## Y2SiSe (I41/amd)
DFT-r2SCAN results
Λ_50 at 300 K (phonon BTE, r2SCAN): 62.3 nm
r2SCAN BTE 4ph share of heat-carrying phonon scattering at T = 300 K: 10.8 %

## HfMoSb4 (#8)
DFT-r2SCAN results
Λ_50 at 300 K (phonon BTE, r2SCAN): 44.8 nm
r2SCAN BTE 4ph share of heat-carrying phonon scattering at T = 300 K: 3.0 %

## Ho3GaTe2 (Immm)
r2SCAN+rVV10 results
Λ_50 at 300 K (phonon BTE, r2SCAN): 37.8 nm
r2SCAN BTE 4ph share of heat-carrying phonon scattering at T = 300 K: 10.5 %

## CrGeS3 (R-3)
r2SCAN+rVV10 results
Λ_50 at 300 K (phonon BTE, r2SCAN): 148.8 nm
r2SCAN BTE 4ph share of heat-carrying phonon scattering at T = 300 K: 4.0 %